DFT results

r²SCAN run on monoclinic Rb2GeS3 (#12) finished: net moment = 0.00 μB/formula unit